DFT results

[r²SCAN+rVV10] YAM (Al2Y4O9): unit cell volume (60 atoms) = 808.8 Å³, volume per atom = 13.48 Å³
[r²SCAN] orthorhombic TiZrO4 (space group No. 51): unit cell volume (12 atoms) = 154.4 Å³
[r²SCAN] orthorhombic Mo3ZrB2C2 (space group No. 38): unit cell volume (Z = 2) = 176.0 Å³
[r²SCAN] In2O(PO4) (space group C2/m): unit cell volume (32 atoms) = 415.0 Å³, volume per atom = 12.97 Å³